Calculated properties

Sb₂Se₃ (diantimony triselenide) [P2₁/m]; HSE06 with spin–orbit coupling; undoped conductivity over relaxation time (600 K): 0.053 ×10¹⁸ per Ω m s; undoped conductivity over relaxation time (900 K): 0.36 ×10¹⁸ per Ω m s